Calculated properties

hexagonal CoFe3YB (P6/mmm) by r2SCAN meta-GGA -> field gradient Vzz (B) -0.29 ×10²¹ V/m², field gradient's asymmetry (B) 0.00, quadrupole coupling size (B) 0.282 MHz, highest NQR line (B) 0.141 MHz
ZrVO4 (P21/c) by r2SCAN+U shifted to the HSE06 gap -> refractive index at long wavelengths 2.34, electronic permittivity 5.49, refractive index at 589 nm 2.47, birefringence at long wavelengths 0.079, birefringence at 589 nm 0.135, onset of direct absorption at 1 per μm 2.54 eV
orthorhombic AlGaPd6 (Cmmm) by r2SCAN meta-GGA -> permittivity at 633 nm (ε1) -5.1, permittivity at 633 nm (ε2) 21
orthorhombic Ga3CuZr4 (Pmm2) by r2SCAN meta-GGA (remark: metallic, and in good metals electrons carry most of the heat) -> bulk over shear modulus 2.04, longitudinal sound speed 5.39 km/s, transverse sound speed 2.94 km/s, mean sound speed 3.27 km/s, Debye temperature 366 K, minimum lattice thermal conductivity 0.88 W/(m K)
monoclinic SnCdCu2SeS3 (Cm) by r2SCAN+rVV10 -> lattice thermal conductivity in its best direction at 300 K by the Boltzmann equation in r2SCAN 5.67 W/(m K)
monoclinic MoCoSr2O6 (C2/m) by r2SCAN+U -> quadrupole coupling size (Co) 106 MHz, highest NQR line (Co) 22.6 MHz, field gradient Vzz (Mo) 0.94 ×10²¹ V/m², field gradient's asymmetry (Mo) 0.32, quadrupole coupling size (Mo) 0.501 MHz, highest NQR line (Mo) 0.148 MHz
triclinic TcSc23Se24S24 (P1) by HSE06 hybrid DFT -> computed band gap 1.7 eV
orthorhombic Ga2MgSc (Cmcm) by r2SCAN meta-GGA -> mean Bader charge (Sc) 1.47 e, mean Bader charge (Mg) 1.52 e, mean Bader charge (Ga) -1.50 e
monoclinic C4HClN2S2 (P21/c), at 1 GPa by rVV10 -> lowest optical phonon at the zone centre (negative if imaginary) 35.55 cm⁻¹
orthorhombic MgB2C2 (Pnnm), at 600 K by r2SCAN meta-GGA -> lattice thermal conductivity 30 W/(m K), isotopically pure lattice thermal conductivity 33 W/(m K), lattice thermal conductivity in 100 nm grains 25 W/(m K), lattice thermal diffusivity 8.4 mm²/s, isochoric heat capacity 3.57 MJ/(m³ K), heat capacity weighted anharmonic linewidth percent of frequency 1.7
ZnAlON (Pca21) by r2SCAN meta-GGA -> elastic constant (C11) 307 GPa, elastic constant (C12) 127 GPa, elastic constant (C13) 102 GPa, elastic constant (C22) 303 GPa, elastic constant (C23) 103 GPa, elastic constant (C33) 315 GPa
orthorhombic Rh2MgY6 (Immm) by r2SCAN meta-GGA -> formation energy -0.5 eV/atom
P4/mmm NbIr(100) on I-42d ZnSnP2(110) by r2SCAN+rVV10 -> shortest distance across 2.26 Å, interface dipole -0.272 eV
orthorhombic Ti2S (Pnnm) by DFT (PBEsol) -> resistivity rise at 300 K 0.40 % per K, resistivity at 77 K 7.5 μΩ cm, resistivity of 8nm wire along best of three axes at 300 K 77 μΩ cm, current weighted mean free path at 300 K 2.9 nm, Drude lifetime at 300 K 12 fs, electronic thermal conductivity by Wiedemann Franz at 300 K 8.7 W/(m K)
Ga2AlB2N5 (R3m) by PET-MAD-S 1.6 (machine-learned potential) -> bulk modulus 239 GPa
PtSc on amorphous HfO2 by r2SCAN with HSE06 band edges (remark: a learned potential made the glass; doubtful) -> hole barrier 4.36 eV